Simulation summary

Compound; Space group; Theory; Volume-specific absorption cross-section σ_abs/V of a small sphere in H₂O (400–700 nm) [μm²/μm³]; Volume-specific absorption cross-section σ_abs/V of a small sphere in H₂O (700–1350 nm) [μm²/μm³]
MnFe; P4/nmm; DFT-r2SCAN; 16; 4.4
NbP; I41md, tetragonal; DFT-r2SCAN; 11; 3.9
Y3RuBr3; P21/m, monoclinic; r2SCAN+rVV10; 13; 4.5
ErNiBC; P4/nmm; DFT-r2SCAN; 17; 5.9
Ti3Pd2In2; R-3m, rhombohedral; DFT-r2SCAN; 14; 4.9
NiRh5Al4; P4/mmm; DFT-r2SCAN; 15; 4.5
BaMgAg2Au; Imm2, orthorhombic; DFT-r2SCAN; 36; 4.2
Sc2Pd; Fd-3m, cubic; DFT-r2SCAN; 17; 5.7
ZrNb2Ir; F-43m, cubic; DFT-r2SCAN; 10; 2.9
ScMnFeSi2; I-4m2, tetragonal; DFT-r2SCAN; 17; 5.3
CaCu3Ge; Cmcm, orthorhombic; DFT-r2SCAN; 27; 4.3
Sr2Cu3Al6; P-62m, hexagonal; DFT-r2SCAN; 18; 4.1
Zr9Mo4O3; P63/mmc, hexagonal; DFT-r2SCAN; 12; 3.8
BiScSe2; R-3m; r2SCAN+rVV10; 14; 12
Hf5Zr2Co2Pd; P4/mbm, tetragonal; DFT-r2SCAN; 14; 6.0
Au7GaSn2Sb2; I4/mmm, tetragonal; DFT-r2SCAN; 18; 2.5